Simulation summary

Q: What does r2SCAN+rVV10 give for a-ZrO$_{2}$-HfO$_{2}$ (molar ratio 89:11) (remark: a learned potential made the glass)?
A: The S$_{vib}$(300 K) is 2.29 k_B per atom and the vibrational zero-point energy is 67.8 meV/atom.

Q: What does PBEsol+DMFT give for Ru2Pt3 [R-3m] (+0.8% biaxial strain in the (0001) plane)?
A: The electronic specific heat coefficient C$_{el}$/T is 13.945 mJ/(mol K²).

Task: estimate the DFT-r2SCAN result for CuHg$_{2}$InS$_{4}$ [Pmn2$_{1}$].
Answer: ΔE$_{hull}$ 15 meV/atom, cohesive energy (E$_{coh}$) 2.80 eV/atom, DOS at the Fermi level 0.003 per eV per atom, Sommerfeld constant without mass enhancement 0.056 mJ/(mol K²), density ρ 6.24 g/cm3 and SOC-corrected formation energy -0.432 eV/atom

Q: What does PBEsol+DMFT give for Ti$_{2}$Ag$_{3}$ [I4/mmm] (at 15 GPa)?
A: The electronic specific heat coefficient C$_{el}$/T is 21.610 mJ/(mol K²).

Q: What does PBEsol+DMFT give for V2Ga [I4/mmm]?
A: The electronic specific heat coefficient C$_{el}$/T is 8.454 mJ/(mol K²).

Task: estimate the DFT-r2SCAN result for HfRuIn$_{5}$ [P4/mmm].
Answer: ΔE$_{hull}$ 101 meV/atom, cohesive energy (E$_{coh}$) 3.68 eV/atom, DOS at the Fermi level 0.42 per eV per atom, Sommerfeld constant without mass enhancement 7.00 mJ/(mol K²), density ρ 9.43 g/cm3 and SOC-corrected formation energy -0.165 eV/atom

Q: What does DFT-r2SCAN give for Ta$_{3}$C$_{2}$P [P6$_{3}$/mmc]?
A: The ΔE$_{hull}$ is 57 meV/atom, the cohesive energy (E$_{coh}$) is 7.82 eV/atom, the DOS at the Fermi level is 0.35 per eV per atom, the Sommerfeld constant without mass enhancement is 4.92 mJ/(mol K²), the density ρ is 13.18 g/cm3 and the SOC-corrected formation energy is -0.738 eV/atom.

Task: estimate the DFT-r2SCAN result for Y2NiGa3 [Cm].
Answer: ΔE$_{hull}$ 33 meV/atom, cohesive energy (E$_{coh}$) 4.27 eV/atom, DOS at the Fermi level 0.39 per eV per atom, Sommerfeld constant without mass enhancement 5.52 mJ/(mol K²) and density ρ 6.48 g/cm3

Q: What does r2SCAN+rVV10 give for ordered Mg$_{0.5}$Zn$_{0.5}$Te [R3m]?
A: The heat capacity at constant volume (50 K) is 20.2 J/(mol K), the heat capacity at constant volume (100 K) is 34.6 J/(mol K), the heat capacity at constant volume (200 K) is 44.6 J/(mol K), the heat capacity at constant volume (298 K) is 47.4 J/(mol K), the heat capacity at constant volume (600 K) is 49.2 J/(mol K) and the heat capacity at constant volume (1000 K) is 49.6 J/(mol K).

Task: estimate the DFT-r2SCAN result for MgCd$_{2}$O$_{3}$ [Cc].
Answer: heat capacity at constant volume (50 K) 30.6 J/(mol K), heat capacity at constant volume (100 K) 57.0 J/(mol K), heat capacity at constant volume (200 K) 99.0 J/(mol K), heat capacity at constant volume (298 K) 121.2 J/(mol K), heat capacity at constant volume (600 K) 141.6 J/(mol K) and heat capacity at constant volume (1000 K) 146.4 J/(mol K)

Task: estimate the r2SCAN, harmonic, at constant volume result for ZrNbAg [P4/nmm].
Answer: r2SCAN harmonic phonon heat capacity at 298 K 72.0 J/(mol K)

Task: estimate the DFT-PBEsol result for InGa$_{2}$PAs$_{2}$ [Cm].
Answer: lowest zone-center optical phonon frequency (negative if imaginary) 60.09 cm^-1, orientation-averaged linear thermal expansion coefficient α$_{L}$(300 K) 5.115 ppm/°C, Grüneisen coefficient at a temperature of 300 K 0.642, constant-pressure heat capacity at 300 K 138.60 J/(mol K) and S_298.15 199.74 J/(mol K)